- TlScS₂ in P6₃/mmc, T = 300 K: r²SCAN lattice thermal conductivity κ_L 2.3 W/m·K, lattice contribution to thermal conductivity in the isotopically pure limit 2.3 W/m·K, lattice thermal conductivity of a polycrystal with 100 nm grains 1.9 W/m·K, phonon thermal diffusivity D_ph 1.4 mm²/s, C_V per unit volume 1.67 MJ/(m³ K), heat-capacity-weighted relative anharmonic linewidth (% of phonon frequency) 6.2
- Pd₂GeO₆ in C2/m, T = 300 K: r²SCAN+rVV10 lattice thermal conductivity κ_L 71 W/m·K, lattice contribution to thermal conductivity in the isotopically pure limit 75 W/m·K, lattice thermal conductivity of a polycrystal with 100 nm grains 32 W/m·K, phonon thermal diffusivity D_ph 27 mm²/s, C_V per unit volume 2.59 MJ/(m³ K), heat-capacity-weighted relative anharmonic linewidth (% of phonon frequency) 0.60
- Cs₃BiO₃ in P2₁3, T = 300 K: r²SCAN+rVV10 lattice thermal conductivity κ_L 0.69 W/m·K, lattice contribution to thermal conductivity in the isotopically pure limit 0.69 W/m·K, lattice thermal conductivity of a polycrystal with 100 nm grains 0.58 W/m·K, phonon thermal diffusivity D_ph 0.50 mm²/s, C_V per unit volume 1.39 MJ/(m³ K), heat-capacity-weighted relative anharmonic linewidth (% of phonon frequency) 4.6
- high-temperature La₂WO₆, T = 300 K: r²SCAN κ_lat (a axis) 1.8 W/m·K, lattice contribution to the b-axis thermal conductivity 1.1 W/m·K, κ_L,c 1.6 W/m·K
- Ni(VO)₂(PO₄)₂·4H₂O in I4/m, T = 300 K: r²SCAN+U κ_L,c 4.1 W/m·K
- CaRu₂O₆ in P3̄1m, T = 600 K: r²SCAN lattice thermal conductivity κ_L 4.1 W/m·K, lattice contribution to thermal conductivity in the isotopically pure limit 4.1 W/m·K, lattice thermal conductivity of a polycrystal with 100 nm grains 3.4 W/m·K, phonon thermal diffusivity D_ph 1.4 mm²/s, C_V per unit volume 3.03 MJ/(m³ K), heat-capacity-weighted relative anharmonic linewidth (% of phonon frequency) 2.9
- MnMoSe₄ in P6̄m2, T = 300 K: r²SCAN+rVV10 κ_lat (a axis) 41 W/m·K, lattice contribution to the b-axis thermal conductivity 41 W/m·K, κ_L,c 2.3 W/m·K
- CaFe2O4-type strontium indate, T = 300 K: r²SCAN lattice thermal conductivity κ_L 7.1 W/m·K, lattice contribution to thermal conductivity in the isotopically pure limit 7.2 W/m·K, lattice thermal conductivity of a polycrystal with 100 nm grains 4.9 W/m·K, phonon thermal diffusivity D_ph 2.8 mm²/s, C_V per unit volume 2.58 MJ/(m³ K), heat-capacity-weighted relative anharmonic linewidth (% of phonon frequency) 2.1